{"formula": "monoclinic In2Ag3Sn2", "sg": "C2/m", "xc": "PBE", "unit cell volume [Å³]": 317.6, "number of atoms in the cell": 14}
{"formula": "Hf2CuGe", "sg": "P21/m", "xc": "r2SCAN+D3(BJ)-ATM", "unit cell volume [Å³]": 139.8, "number of atoms in the cell": 8}